We ran DFT-HSE06 on a zinc divacancy in InGaZnO$_4$ (IGZO) [P2/m, No. 10] (atomically ordered alloy) (remark: v_Zn–v_Zn can rearrange into a lower defect) and found that its binding energy E$_b$ for (V$_\text{Zn}$-V$_\text{Zn}$)$^{3-}$ from V$_\text{Zn}^{2-}$ + V$_\text{Zn}^{-}$ (positive if bound) is -0.13 eV.

When the La$_2$AsSe(001) surface [I4$_1$/amd, No. 141] (thickness t = 12.1 Å) is calculated with DFT-PBEsol, the E$_{surf}$ is 0.64 J m-2.

When a Nb atom occupying a Ti lattice site in Zr$_2$TiGa$_2$ [C2/m, No. 12] (1 out of 7) is calculated with DFT-r2SCAN, the D(E) averaged from about 0.4 eV below to about 0.4 eV above E$_F$ is 0.872 states/eV per atom.

We ran DFT-r2SCAN on Sc2MoMn3 [C2/m] and found that its net spin moment is 0.00 μB per atom.

When clinohedrite (CaZnSiO$_4$·H$_2$O) is calculated with DFT-r2SCAN (remark: signs depend on the cell's orientation), the piezoelectric matrix element d$_{11}$ (strain-charge form) is -3.7 pC/N, the piezoelectric matrix element d$_{12}$ (strain-charge form) is 2.1 pC/N, the piezoelectric matrix element d$_{13}$ (strain-charge form) is -0.6 pC/N, the piezoelectric matrix element d$_{15}$ (strain-charge form) is 0.5 pC/N, the piezoelectric matrix element d$_{24}$ (strain-charge form) is -1.9 pC/N and the piezoelectric matrix element d$_{26}$ (strain-charge form) is 0.5 pC/N.

We ran DFT-r2SCAN on Mg$_2$SeBr$_2$ [R$\bar{3}$m, No. 166] and found that its non-SOC r2SCAN band gap is 3.76 eV.

We ran DFT-r2SCAN on Ti6CN [P-31c] and found that its shortest Ti–N bond length is 2.07 Å and its shortest Ti–C bond length is 2.10 Å.

We ran DFT-r2SCAN on NiPt2Sn4 [C2/m] and found that its DOS at the Fermi level (SOC included) is 0.44 per eV per atom.

We ran DFT-r2SCAN on RbSbB$_2$O$_6$ [Cc, No. 9] and found that its Fröhlich coupling constant α for electrons is 2.59, its electron polaron binding energy is 160 meV, its electron polaron mass is 1.0 m0, its hole Fröhlich parameter α$_h$ is 6.71 and its average ħω_LO is 59 meV.

When Na$_4$SiO$_4$ (sodium orthosilicate) [P$\bar{1}$, No. 2] (calculated at 300 K) is calculated with DFT-r2SCAN, the a-axis lattice thermal conductivity of a single 100 nm grain is 2.5 W/(m K), the lattice contribution to the thermal conductivity along b within one grain of size 100 nm is 2.4 W/(m K) and the lattice thermal conductivity along the c axis within a single 100 nm grain is 2.5 W/(m K).

We ran DFT-r2SCAN on V$_2$Te$_2$O$_9$ [P2$_1$/c, No. 14] and found that its elastic constant C$_{46}$ is -1.2 GPa.

When LaMg$_3$In$_2$ [C2/m, No. 12] is calculated with DFT-r2SCAN, the imaginary part of the interband dielectric function at 0.5 eV is 80, the imaginary part of the interband dielectric function at 0.75 eV is 50, the imaginary part of the interband dielectric function at 1 eV is 40, the imaginary part of the interband dielectric function at 1.25 eV is 36, the imaginary part of the interband dielectric function at 1.5 eV is 38 and the imaginary part of the interband dielectric function at 2 eV is 28.

We ran DFT-r2SCAN on the C vacancy complexed with a Mg atom occupying a Si lattice site in 4H-silicon carbide and found that its binding energy E$_b$ for (Mg$_\text{Si}$-V$_\text{C}$)$^{+}$ from Mg$_\text{Si}^{-}$ + V$_\text{C}^{2+}$ (positive if bound) is 2.48 eV, its binding energy E$_b$ for (Mg$_\text{Si}$-V$_\text{C}$)$^{0}$ from Mg$_\text{Si}^{2-}$ + V$_\text{C}^{2+}$ (positive if bound) is 3.29 eV, its binding energy E$_b$ for (Mg$_\text{Si}$-V$_\text{C}$)$^{-}$ from Mg$_\text{Si}^{2-}$ + V$_\text{C}^{+}$ (positive if bound) is 2.67 eV and its binding energy E$_b$ for (Mg$_\text{Si}$-V$_\text{C}$)$^{2-}$ from Mg$_\text{Si}^{2-}$ + V$_\text{C}^{0}$ (positive if bound) is 1.61 eV.

When MnNi$_5$ [Cm, No. 8] is calculated with r2SCAN+SOC, the spin-only magnetisation is 1.27 T.

We ran DFT-r2SCAN on Sc$_4$Ru$_3$Ag [R$\bar{3}$m, No. 166] and found that its shear elastic modulus is 57.6 GPa, its elastic modulus (E) is 151 GPa, its Poisson's ratio ν is 0.31, its crystallographic density D$_x$ is 7.22 g cm⁻³, its bulk modulus under hydrostatic loading is 135 GPa and its elastic anisotropy index Aᵁ is 0.14.

We ran DFT-HSE06 on In on Si's site in amorphous SiO2 (mean over sites) (remark: this method missed its lab check; a learned potential made the glass; HSE06 spreads holes too much in silica) and found that its unrelaxed charge transition level from E$_{VBM}$, 0 → -1 in the 0 geometry is 3.86 eV, its vertical trap depth below the conduction band edge for q = 0 → -1 is 3.64 eV, its unrelaxed charge transition level from E$_{VBM}$, -1 → 0 in the -1 geometry is 0.71 eV, its vertical trap depth below the conduction band edge for q = -1 → 0 is 6.79 eV, its unrelaxed charge transition level from E$_{VBM}$, -2 → -1 in the -2 geometry is 5.75 eV and its vertical trap depth below the conduction band edge for q = -2 → -1 is 1.74 eV.